Calculated properties

Formula; Space group; Case; Functional; Result; experiment
PbC4NH5S2; P-1; -; r2SCAN+rVV10; "convex hull distance ΔE_hull 156 meV atom⁻¹; atomisation energy per atom 4.49 eV atom⁻¹; volumetric mass density 3.52 g/cm^3; formation energy E_f calculated with spin–orbit coupling (SOC) -0.118 eV atom⁻¹"; -
Ga2SBr2; P2_1/m; -; r2SCAN+rVV10; theoretical Eg 3.02 eV; -
GaPSeS3; P1; point defect F_S, 1a position with (x, y, z) = (0.59, 0.66, 0.74); r2SCAN with HSE06 band edges; "N_unpaired (q = +1) 0.00; N_unpaired (q = 0) 1; N_unpaired (q = -1) 0.00"; -
Ca4N2HI; R-3m; -; optB88-vdW; hole eff. mass (directional harmonic avg.) 0.687 m_0; -
K2PmPuTe4; P2/m; -; r2SCAN+rVV10 shifted to the HSE06 gap; "refractive index n for 589 nm light polarised normal to (001) 2.47; index of refraction for b-polarized light (589 nm) 2.86; refractive index for 589 nm light polarised parallel to the a-axis 2.90"; -
TlSrSmBr6; P-31c; -; r2SCAN+rVV10; "shortest Sm–Br bond length 2.86 Å; shortest Sr–Br bond length 3.03 Å; shortest Tl–Br bond length 3.28 Å"; -
RbAuPuTe3; Cmcm; -; r2SCAN+rVV10; total magnetic moment per atom 0.00 μ_B/atom; -
K2CaTe2; Ibam; -; PBEsol; formation energy from the elements -1.18 eV atom⁻¹; -
MoRh2Al8; Immm; -; r²SCAN; "shortest Rh–Al bond length 2.58 Å; shortest Mo–Al bond length 2.61 Å"; -
CsIO3; R3m; -; HSE06+D3; formation energy from the elements -0.98 eV atom⁻¹; CsIO3 (phase not stated): formation enthalpy = -526.3 kJ/mol (298 K)
YRhSi; P4/nmm; -; r²SCAN; "⟨V_Bader⟩(Y) 17.1 Å^3; ⟨V_Bader⟩(Rh) 18.3 Å^3; ⟨V_Bader⟩(Si) 21.0 Å^3"; -
LiSb4Te7; P-3m1; (0001) surface; r2SCAN+rVV10; surface energy γ 0.18 J m-2; -